Q: What does GGA-PBEsol give for tetragonal Zn₂SeTe (#115)?
A: The lowest Γ-point phonon frequency excluding acoustic modes (imaginary reported as negative) is 56.47 cm⁻¹, the isotropically averaged linear thermal expansion coefficient (TEC) at room temperature is 7.829 ppm/K, the Grüneisen parameter at room temperature is 0.838, the Cp(300 K) is 96.08 J/(mol K) and the entropy at 298.15 K is 155.44 J/(mol K).

Q: What does PET-OMAD-S (machine-learned potential) give for greenockite (CdS)?
A: The lowest Γ-point phonon frequency excluding acoustic modes (imaginary reported as negative) is 40.77 cm⁻¹, the isotropically averaged linear thermal expansion coefficient (TEC) at room temperature is 3.767 ppm/K, the Grüneisen parameter at room temperature is 0.437, the Cp(300 K) is 46.42 J/(mol K) and the entropy at 298.15 K is 73.04 J/(mol K).
Experiment gives it a linear thermal expansion coefficient of 4 10⁻⁶/K (wurtzite), a Grüneisen parameter of 0.61 (298 K), a heat capacity of 48.7 J/(mol K) (298 K) and a standard entropy of 71 J/(mol K) (wurtzite, 298 K).

Task: estimate the GGA-PBEsol result for tetragonal InGa₂As₃ (#119).
Answer: lowest Γ-point phonon frequency excluding acoustic modes (imaginary reported as negative) 54.75 cm⁻¹, isotropically averaged linear thermal expansion coefficient (TEC) at room temperature 5.974 ppm/K, Grüneisen parameter at room temperature 0.717, Cp(300 K) 141.36 J/(mol K) and entropy at 298.15 K 211.68 J/(mol K)

Q: What does GGA-PBEsol give for trigonal HfSiC₂ (#156)?
A: The lowest Γ-point phonon frequency excluding acoustic modes (imaginary reported as negative) is 160.9 cm⁻¹, the isotropically averaged linear thermal expansion coefficient (TEC) at room temperature is 2.830 ppm/K, the CTE perpendicular to c at room temperature is 5.535 ppm/K, the linear thermal expansivity along c at room temperature is -2.579 ppm/K, the Grüneisen parameter at room temperature is 0.670 and the Cp(300 K) is 68.32 J/(mol K).